DFT results

Task: estimate the PBE result for RuCuAl2 in P4/mmm.
Answer: density of states within about 0.2 eV of the Fermi energy 0.310 states/eV per atom and average vF 6.470 10⁵ m/s

Task: estimate the r²SCAN+rVV10 result for KCrSnS4 in Pm.
Answer: net magnetic moment μ 0.00 Bohr magnetons per atom

Task: estimate the PET-OMAD-S (machine-learned potential) result for otavite (CdCO3) in R-3c (at 6 GPa).
Answer: average κL at 300 K 3.762 W/m-K, lattice contribution to the thermal conductivity normal to the c axis at 300 K 3.663 W/m-K, lattice thermal conductivity in the c direction at 300 K 3.960 W/m-K and κl,avg (300 K, no isotope scattering) 3.784 W/m-K

Task: estimate the r2SCAN result for a (100) slab of nickel monosilicide in Pmmn (8.9 Å film).
Answer: density of states within about 0.2 eV of the Fermi energy 0.355 states/eV per atom

Task: estimate the r²SCAN+U result for Li2NiSnO4 in P2/m.
Answer: shear modulus 66 GPa and Young's modulus E 167 GPa

Q: What does r²SCAN+rVV10 give for Pt3Pb2Se2 in Cmcm?
A: The maximum directional plasma frequency ωp,max is 2.91 eV and the plasma frequency anisotropy (ωp,max − ωp,min) is 0.95 eV.

Q: What does MEAM (force field) give for rock-salt titanium carbide in Fm-3m (+2.25% shear strain between [110] and [001])?
A: The energy relative to the unstrained structure is 2.200 meV atom⁻¹ and the σ_shear is 2.894 GPa.

Task: estimate the PET-OMat-S (machine-learned potential) result for FeCoPtNi in Pmmm (+0.8% uniaxial strain along [001]).
Answer: energy relative to the unstrained structure 0.497 meV atom⁻¹ and σ_uniaxial (tensile > 0) 1.597 GPa